Calculated properties

compound & space group & case & theory & remark & result \\
\hline
chalcopyrite copper aluminum disulfide & I-42d & Gd-on-Cu substitution (Gd(Cu)) & HSE & 4f levels left out & transition level above valence band (-1/-2) 3.04 eV; transition level below conduction band (-1/-2) 0.11 eV \\
Sc$_2$O$_3$/La$_2$O$_3$-doped HfO$_2$ glass (19.6 mol% Sc$_2$O$_3$ and 3.1 mol% La$_2$O$_3$) & - & - & r2SCAN+rVV10 & a learned potential made the glass & density 7.650 g/cm³; Young's modulus 136.498 GPa; mean coordination of the cations 6.223; mean bond length 2.128 Å; formation energy -3.761 eV/atom \\
BaGeF & R-3m & - & GGA-PBEsol & - & density of states within about 0.2 eV of the Fermi level 0.104 states/eV per atom; shear modulus (Hill average) 29.24 GPa; Young's modulus (Hill average) 74.25 GPa; elastic constant C11 93.15 GPa; elastic constant C12 38.53 GPa; elastic constant C13 32.28 GPa \\
LaAg2Sb2 & Cmcm & - & derived from Eliashberg theory (on r2SCAN's linear response, with PBEsol's spin-orbit correction) & - & thermodynamic critical field at 0 K 5 mT \\
PbCuAsO4 & P-1 & - & r2SCAN shifted to the HSE06 gap & - & refractive index at 589 nm (at 41° from c) 2.01; refractive index at 589 nm (at 47° from a) 2.11; refractive index at 589 nm (at 14° from b) 2.12 \\
Fm-3m LiF(100) on Fddd Sc2S3(111) & - & - & r2SCAN+rVV10 & - & work of separation 0.298 J/m²; shortest distance across 2.06 Å; interface dipole -1.95 eV \\
SrMg3TiN4 & I41/a & missing Ti atom (v(Ti)), growth conditions giving the lowest defect formation energy & r2SCAN with HSE06 band edges & - & formation energy with Fermi level at valence band top (charge -3) 11.79 eV; formation energy with Fermi level at valence band top (charge -4) 14.17 eV \\
RuIrZnGe & F-43m & Ir-193 Moessbauer spectrometry & r²SCAN & - & isomer shift against Ir metal (Ir) -1.10 mm/s; quadrupole splitting (Ir) 0.00 mm/s \\
defect chalcopyrite zinc thiogallate(100) surface & I-4 & - & HSE06, as a correction to r2SCAN+rVV10 & about 0.6 eV less on a face of like energy & surface ionisation energy by HSE06 7.79 eV; surface electron affinity by HSE06 4.20 eV \\
ordered SnS0.25Te0.75 & R-3m & - & r²SCAN & - & lattice constant a 4.409 Å; lattice constant c 42.98 Å; density 6.125 g/cm³; mean distance to the nearest neighbour 3.089 Å; shortest distance from S to its first shell of neighbours 2.958 Å; longest distance from S to its first shell of neighbours 2.958 Å \\
YRu4B4 & P42/n & - & r²SCAN & - & bulk modulus 245 GPa \\
K3VO3S & P21/m & V vacancy & r2SCAN with HSE06 band edges & further charges may be stable & unpaired electrons (charge +1) 0.00; unpaired electrons (charge 0) 1 \\
Na2PdSe2 & Cmc21 & conduction electrons & r2SCAN with spin–orbit coupling & The undoped crystal's own electrons and holes change the coefficient by 10 μV/K or more up to 10¹⁹ per cm³ at 900 K, and the second set's often at heavier doping and lower temperature too. Those values hang on the gap, and on giving electrons and holes the same relaxation time. r2SCAN usually makes a gap too narrow. HSE06 gives these bands a gap of 1.54 eV & highest power factor over relaxation time (300 K) 17 ×10¹⁰ W/(m K² s); highest power factor over relaxation time (600 K) 41 ×10¹⁰ W/(m K² s); highest power factor over relaxation time (900 K) 69 ×10¹⁰ W/(m K² s) \\
Ca2LaIr2 & Immm & - & r²SCAN & - & nearest neighbours (Ir–Ir) 2.59 Å; nearest neighbours (La–Ir) 2.84 Å; nearest neighbours (Ca–Ir) 3.12 Å \\
Hf2RhIrAs2 & Pm & S-on-As substitution (S(As)), on the 1b lattice site at 0.12, 0.5, 0.88 & r2SCAN with HSE06 band edges & - & transition level above valence band (+1/0) 0.56 eV; transition level below conduction band (+1/0) 0.00 eV \\
Hf3Zr2Sb2 & C2/m & - & r²SCAN & - & nearest neighbours (Hf–Sb) 2.87 Å; nearest neighbours (Zr–Sb) 3.02 Å \\
CaSiO2S & P4mm & - & rMS-RPBEl & - & calculated smallest direct gap 1.647 eV \\
GaO (gallium monoxide) & P41212 & - & r²SCAN & - & thermal pressure at 300 K (a) -0.02 MPa/K; thermal pressure at 300 K (b) -0.02 MPa/K; thermal pressure at 300 K (c) 0.23 MPa/K \\
CuRhSnS4 & Imma & electrons & HSE06 with spin–orbit coupling & - & Seebeck coefficient at 300 K (doping 1e+18 per cm³) -384 μV/K; Seebeck coefficient at 300 K (doping 1e+19 per cm³) -199 μV/K; Seebeck coefficient at 300 K (doping 1e+20 per cm³) -108 μV/K; Seebeck coefficient at 300 K (doping 1e+21 per cm³) -54 μV/K \\
CsDyS2 & R-3m & - & r2SCAN+rVV10 & - & field gradient Vzz (Cs) -18.1 ×10²¹ V/m²; field gradient's asymmetry (Cs) 0.00; quadrupole coupling size (Cs) 1.50 MHz; highest NQR line (Cs) 0.322 MHz; field gradient Vzz (S) -0.24 ×10²¹ V/m²; field gradient's asymmetry (S) 0.00 \\
Ca4Al6CrO16 & I-4 & - & r²SCAN & - & density 2.62 g/cm³; energy above competing phases 22 meV/atom; cohesive energy 6.05 eV/atom \\
K2LiInAs2 & Cmce & In on Li's site & r2SCAN+rVV10 with HSE06 band edges & further charges may be stable & emission width at 300 K (hole capture at charge +1) 0.28 eV \\
Rb2Pu2ZrS6 & C2/m & - & r2SCAN+rVV10 & - & mean Bader charge (Rb) 0.82 e; mean Bader charge (Pu) 1.82 e; mean Bader charge (Zr) 2.21 e; mean Bader charge (S) -1.25 e \\
barite-type cesium perchlorate & - & - & r²SCAN & - & electron density of states mass 0.55 m_e; effective density of conduction states at 300 K 1e+19 per cm³; distance to the next conduction band 0.86 eV; hole mass 47 m_e; hole density of states mass 37 m_e; effective density of valence states at 300 K 5.7e+21 per cm³ \\
a-Si0.73La0.27O1.87 & - & - & HSE & a learned potential made the glass & calculated gap with tail states 5.771 eV \\
HgBe2Te3 & Cc & - & r2SCAN's bands fitted to HSE06's (with spin-orbit coupling) & - & band gap of the bands used, in HSE06 with spin-orbit coupling 1.84 eV \\
LaVO4 (lanthanum vanadate) & Pban & - & GGA-PBEsol & - & shear modulus (Hill average) 53.57 GPa; Young's modulus (Hill average) 141.6 GPa; Poisson's ratio (Hill average) 0.321; longitudinal speed of sound in a polycrystal 6.155 km/s; transverse speed of sound in a polycrystal 3.157 km/s \\
chalcopyrite magnesium germanium phosphide & - & - & r2SCAN with independent particles and HSE06's gap & - & spread of the onset of absorption between polarisations 0.16 eV; electronic permittivity by independent particles 8.26 \\
zinc-blende GeC & F-43m & - & HSE & - & calculated least direct gap 4.54 eV \\
C8H24La2O20P4 & P-1 & - & r2SCAN with spin–orbit coupling & - & r2SCAN gap with the coupling 4.54 eV \\
Er5S7 & C2/m & - & r²SCAN & - & elastic constant (C11) 141 GPa; elastic constant (C12) 57.6 GPa; elastic constant (C13) 61.7 GPa; elastic constant (C22) 168 GPa; elastic constant (C23) 47.1 GPa; elastic constant (C33) 144 GPa \\
TlMnCl4 & Cccm & - & HSE & - & calculated band gap 1.43 eV \\